First-principles data

compound	symmetry	method	result
Hf1 Mo3 N6 Nb2	P3m1	PET-OMAD-S (machine-learned potential)	unit cell volume (12 atoms) 124.4 Å³; volume per atom 10.37 Å³
Al1 Ga2 P1 Sb2	P3m1	LAK	unit cell volume (6 atoms) 164.5 Å³; volume per atom 27.41 Å³
Ag1 Ga3 Sc2	Pmm2	PBEsol	unit cell volume (Z = 1) 105.2 Å³
pyrite-type ZnSe<sub>2</sub>	Pa-3	PBEsol	unit cell volume 243.3 Å³; number of formula units Z 4
Cd1 Hg2 Mg1 S1 Se3	Pm	PBEsol	unit cell volume 216.3 Å³; number of formula units Z 1
B4 Cr1 Y1	Pbam	PBE	unit cell volume 234.0 Å³; number of atoms in the cell 24
Ag1 Cs4 I3	Cmmm	r2SCAN+rVV10	unit cell volume (Z = 2) 890.2 Å³
Ag1 Cu3 Hf4 In4 Mg4	P-43m	PBEsol	unit cell volume (Z = 1) 298.3 Å³